Computed values

According to Boltzmann equation in the hybrid HSE06, with Zn's mass set to 40.1, ZnSn(BO3)2 in R-3 (temperature: 300, mass of: Zn, mass: 40.1) has a mean lattice thermal conductivity at 300 K by the Boltzmann equation in HSE06, with one element's mass changed of 9.42 W/(m K), a lattice thermal conductivity in its best direction at 300 K by the Boltzmann equation in HSE06, with one element's mass changed of 10.56 W/(m K), a lattice thermal conductivity in its worst direction at 300 K by the Boltzmann equation in HSE06, with one element's mass changed of 7.13 W/(m K), a ratio of the best direction's lattice thermal conductivity to the worst's at 300 K by the Boltzmann equation in HSE06, with one element's mass changed of 1.48, a mean lattice thermal conductivity with one isotope of each element at 300 K by the Boltzmann equation in HSE06, with one element's mass changed of 9.74 W/(m K) and a mean width of the phonons, as a share of their frequency, at 300 K by the Boltzmann equation in HSE06, with one element's mass changed of 1.42 %.
According to Boltzmann equation in the hybrid HSE06, with Be's mass set to 24.3, VAlBe₂O₆ in P1̄ (temperature: 300, grain: 20, mass of: Be, mass: 24.3) has a mean lattice thermal conductivity at 300 K by the Boltzmann equation in HSE06, with one element's mass changed of 11.91 W/(m K), a lattice thermal conductivity in its best direction at 300 K by the Boltzmann equation in HSE06, with one element's mass changed of 14.37 W/(m K), a lattice thermal conductivity in its worst direction at 300 K by the Boltzmann equation in HSE06, with one element's mass changed of 9.11 W/(m K), a ratio of the best direction's lattice thermal conductivity to the worst's at 300 K by the Boltzmann equation in HSE06, with one element's mass changed of 1.58, a mean lattice thermal conductivity with one isotope of each element at 300 K by the Boltzmann equation in HSE06, with one element's mass changed of 11.91 W/(m K) and a mean width of the phonons, as a share of their frequency, at 300 K by the Boltzmann equation in HSE06, with one element's mass changed of 1.59 %.
At the Boltzmann equation in the hybrid HSE06, with Ti's mass set to 178 level, TiSc₂O₅ in Cmc2₁ (temperature: 300, mass of: Ti, mass: 178.0) shows a mean lattice thermal conductivity at 300 K by the Boltzmann equation in HSE06, with one element's mass changed of 7.38 W/(m K), a lattice thermal conductivity in its best direction at 300 K by the Boltzmann equation in HSE06, with one element's mass changed of 9.15 W/(m K), a lattice thermal conductivity in its worst direction at 300 K by the Boltzmann equation in HSE06, with one element's mass changed of 5.98 W/(m K), a ratio of the best direction's lattice thermal conductivity to the worst's at 300 K by the Boltzmann equation in HSE06, with one element's mass changed of 1.53, a mean lattice thermal conductivity with one isotope of each element at 300 K by the Boltzmann equation in HSE06, with one element's mass changed of 7.42 W/(m K) and a mean width of the phonons, as a share of their frequency, at 300 K by the Boltzmann equation in HSE06, with one element's mass changed of 2.40 %.